| Crystal | Symmetry | System | Theory | Remark | Result |
|---|---|---|---|---|---|
| monoclinic Li₂HPO₃·H₂O | P2₁/c | missing Li atom, Wyckoff 4e, x = 0.31, y = 0.16, z = 0.44, equilibrated with the competing phases the compound would decompose into | r2SCAN+rVV10 with HSE06 band edges | further charges may be stable | defect formation energy of the 0 charge state for EF at the valence band edge 2.31 eV; defect formation energy of the -1 charge state for EF at the valence band edge 4.62 eV |
| rock-salt RbH | Fm-3m | Dy on Rb's site, in equilibrium with the phases into which the crystal would decompose | r2SCAN+rVV10 with HSE06 band edges | further charges may be stable | defect formation energy of the +2 charge state for EF at the valence band edge -3.36 eV; defect formation energy of the +1 charge state for EF at the valence band edge -0.69 eV; defect formation energy of the 0 charge state for EF at the valence band edge 2.91 eV |
| orthorhombic K₃ErSi₃O₈(OH)₂ | Pnma | Si self-interstitial, in the growth limit that most favours this defect | r2SCAN with HSE06 band edges | further charges may be stable | defect formation energy of the +2 charge state for EF at the valence band edge 0.93 eV; defect formation energy of the +1 charge state for EF at the valence band edge 4.53 eV; defect formation energy of the 0 charge state for EF at the valence band edge 9.59 eV |
| tetragonal Be₂SeS | I4̄2d | Cl substitutional on S, in the growth limit that most favours this defect | r2SCAN with HSE06 band edges | - | defect formation energy of the +1 charge state for EF at the valence band edge -1.02 eV; defect formation energy of the -1 charge state for EF at the valence band edge 5.89 eV |
| orthoenstatite magnesium metasilicate | - | Si-on-Mg antisite, 8c site (0.14, 0.12, 0.15), most favorable growth conditions for this defect | r2SCAN with HSE06 band edges | further charges may be stable | defect formation energy of the +2 charge state for EF at the valence band edge -5.62 eV; defect formation energy of the 0 charge state for EF at the valence band edge 4.15 eV |
| brannerite-type cadmium metavanadate | C2/m | Cd self-interstitial, in the growth limit that most favours this defect | r2SCAN with HSE06 band edges | further charges may be stable | defect formation energy of the +2 charge state for EF at the valence band edge -2.01 eV; defect formation energy of the +1 charge state for EF at the valence band edge 0.46 eV; defect formation energy of the 0 charge state for EF at the valence band edge 3.19 eV |
| tetragonal strontium disulfide | I4/mcm | P substitutional on S, in the growth limit that most favours this defect | r2SCAN with HSE06 band edges | further charges may be stable | defect formation energy of the +1 charge state for EF at the valence band edge 3.61 eV; defect formation energy of the 0 charge state for EF at the valence band edge 3.46 eV; defect formation energy of the -1 charge state for EF at the valence band edge 4.22 eV |
| spinel zinc indate | Fd3̄m | Sn substitutional on In, in the growth limit that most favours this defect | r2SCAN with HSE06 band edges | Its formation energy is below zero at every Fermi level, so either the crystal takes up this defect in bulk, or a competing phase that would limit it isn't listed | defect formation energy of the +1 charge state for EF at the valence band edge -3.12 eV; defect formation energy of the 0 charge state for EF at the valence band edge -0.20 eV |
| monoclinic zinc tungstate | P2/c | N substitutional on O, Wyckoff site 4g, x = 0.24, y = 0.12, z = 0.6, growth conditions minimizing the defect's E_form | r2SCAN with HSE06 band edges | further charges may be stable | defect formation energy of the +3 charge state for EF at the valence band edge -1.78 eV; defect formation energy of the +2 charge state for EF at the valence band edge -0.67 eV; defect formation energy of the +1 charge state for EF at the valence band edge 1.08 eV; defect formation energy of the 0 charge state for EF at the valence band edge 2.73 eV; defect formation energy of the -1 charge state for EF at the valence band edge 4.43 eV |
| γ-tellurium dioxide | - | H interstitial defect, in the growth limit that most favours this defect | r2SCAN with HSE06 band edges | - | defect formation energy of the +1 charge state for EF at the valence band edge -1.64 eV; defect formation energy of the 0 charge state for EF at the valence band edge 1.76 eV; defect formation energy of the -1 charge state for EF at the valence band edge 4.75 eV |
| monoclinic Zn₄O(AsO₄)₂ | P2₁/c | Zn-on-As antisite, Wyckoff site 4e at 0.34, 0.5, 0.73, growth conditions giving the lowest defect formation energy | r2SCAN with HSE06 band edges | - | defect formation energy of the +2 charge state for EF at the valence band edge 4.34 eV; defect formation energy of the +1 charge state for EF at the valence band edge 4.71 eV; defect formation energy of the 0 charge state for EF at the valence band edge 5.31 eV; defect formation energy of the -2 charge state for EF at the valence band edge 8.24 eV; defect formation energy of the -3 charge state for EF at the valence band edge 10.38 eV |
| Na2Cu4S3 | C2/m | interstitial S, in the growth that favours it most | r2SCAN with HSE06 band edges | further charges may be stable | defect formation energy of the 0 charge state for EF at the valence band edge 1.83 eV |
| orthorhombic Ag₂SnTe₂Se | Cmc2₁ | N substitutional on Se, in the growth limit that most favours this defect | r2SCAN+rVV10 with HSE06 band edges | - | defect formation energy of the 0 charge state for EF at the valence band edge 2.98 eV; defect formation energy of the -1 charge state for EF at the valence band edge 3.06 eV |
| In2Ti2O7 | C2/m | Co on In's site, in the growth that favours it most | r2SCAN with HSE06 band edges | further charges may be stable | defect formation energy of the +2 charge state for EF at the valence band edge -0.92 eV; defect formation energy of the +1 charge state for EF at the valence band edge 0.02 eV; defect formation energy of the 0 charge state for EF at the valence band edge 1.26 eV; defect formation energy of the -1 charge state for EF at the valence band edge 3.80 eV; defect formation energy of the -2 charge state for EF at the valence band edge 9.03 eV |
| BaTa2O6 | P-31m | F on O's site, in the growth that favours it most | r2SCAN with HSE06 band edges | - | defect formation energy of the +1 charge state for EF at the valence band edge -3.46 eV; defect formation energy of the 0 charge state for EF at the valence band edge 1.25 eV; defect formation energy of the -1 charge state for EF at the valence band edge 6.00 eV |
| monoclinic YSc₅N₆ | C2/m | missing Sc atom, Wyckoff site 4g, x = 0, y = 0.33, z = 0, growth conditions minimizing the defect's E_form | r2SCAN with HSE06 band edges | - | defect formation energy of the +3 charge state for EF at the valence band edge 5.45 eV; defect formation energy of the +2 charge state for EF at the valence band edge 6.18 eV; defect formation energy of the +1 charge state for EF at the valence band edge 6.76 eV; defect formation energy of the -3 charge state for EF at the valence band edge 6.78 eV |